First-principles data

r2SCAN run on PtGa2Al8 [C2/m] finished: E above hull = 137 meV/atom, cohesive energy (E_coh) = 3.81 eV atom⁻¹, DOS(EF) = 0.28 per eV per atom, bare Sommerfeld coefficient = 7.2 mJ/(mol K²), density ρ = 4.83 g cm⁻³, ΔHf (incl. SOC) = -0.162 eV atom⁻¹
r2SCAN run on VCr2Ru [F-43m, No. 216] finished: E above hull = 97 meV/atom, cohesive energy (E_coh) = 4.55 eV atom⁻¹, DOS(EF) = 0.87 per eV per atom, bare Sommerfeld coefficient = 8.20 mJ/(mol K²), density ρ = 8.02 g cm⁻³
r2SCAN run on PtCu15Zn4 [P4/mmm, No. 123] finished: E above hull = 22 meV/atom, cohesive energy (E_coh) = 3.59 eV atom⁻¹, DOS(EF) = 0.28 per eV per atom, bare Sommerfeld coefficient = 13.4 mJ/(mol K²), density ρ = 9.73 g cm⁻³, ΔHf (incl. SOC) = -0.087 eV atom⁻¹
r2SCAN run on Ni13Pt3 [Amm2, No. 38] finished: E above hull = 23 meV/atom, cohesive energy (E_coh) = 4.89 eV atom⁻¹, DOS(EF) = 1.24 per eV per atom, bare Sommerfeld coefficient = 46.9 mJ/(mol K²), density ρ = 12.08 g cm⁻³, ΔHf (incl. SOC) = -0.042 eV atom⁻¹
r2SCAN run on Sr3Pd4Ge4 [I-43m] finished: E above hull = 80 meV/atom, cohesive energy (E_coh) = 4.09 eV atom⁻¹, DOS(EF) = 0.57 per eV per atom, bare Sommerfeld coefficient = 14.7 mJ/(mol K²), density ρ = 6.72 g cm⁻³
r2SCAN run on Pd5Cu2Bi [I4/mmm, No. 139] finished: E above hull = 0.0 meV/atom, cohesive energy (E_coh) = 4.01 eV atom⁻¹, DOS(EF) = 0.55 per eV per atom, bare Sommerfeld coefficient = 10.40 mJ/(mol K²), density ρ = 11.89 g cm⁻³, ΔHf (incl. SOC) = -0.161 eV atom⁻¹
r2SCAN run on VMnSi4 [C2/m, No. 12] finished: E above hull = 39 meV/atom, cohesive energy (E_coh) = 4.74 eV atom⁻¹, DOS(EF) = 0.31 per eV per atom, bare Sommerfeld coefficient = 4.38 mJ/(mol K²), density ρ = 5.06 g cm⁻³
r2SCAN run on Nb3Cu4Si4 [Immm, No. 71] finished: E above hull = 97 meV/atom, cohesive energy (E_coh) = 5.23 eV atom⁻¹, DOS(EF) = 0.34 per eV per atom, bare Sommerfeld coefficient = 8.7 mJ/(mol K²), density ρ = 7.11 g cm⁻³
r2SCAN run on Zr3SbN [Cmcm, No. 63] finished: E above hull = 5 meV/atom, cohesive energy (E_coh) = 6.10 eV atom⁻¹, DOS(EF) = 0.40 per eV per atom, bare Sommerfeld coefficient = 4.70 mJ/(mol K²), density ρ = 7.46 g cm⁻³, ΔHf (incl. SOC) = -1.224 eV atom⁻¹
r2SCAN run on Y4CSeS2 [P2/m] finished: E above hull = 40 meV/atom, cohesive energy (E_coh) = 5.91 eV atom⁻¹, DOS(EF) = 0.29 per eV per atom, bare Sommerfeld coefficient = 5.36 mJ/(mol K²), density ρ = 5.08 g cm⁻³
r2SCAN run on La5In2Sn [I4/mcm] finished: E above hull = 7 meV/atom, cohesive energy (E_coh) = 4.10 eV atom⁻¹, DOS(EF) = 0.77 per eV per atom, bare Sommerfeld coefficient = 14.56 mJ/(mol K²), density ρ = 6.53 g cm⁻³, ΔHf (incl. SOC) = -0.642 eV atom⁻¹
r2SCAN run on Y4RhIr3 [P4/mmm] finished: E above hull = 2 meV/atom, cohesive energy (E_coh) = 6.29 eV atom⁻¹, DOS(EF) = 0.30 per eV per atom, bare Sommerfeld coefficient = 5.68 mJ/(mol K²), density ρ = 10.77 g cm⁻³, ΔHf (incl. SOC) = -0.853 eV atom⁻¹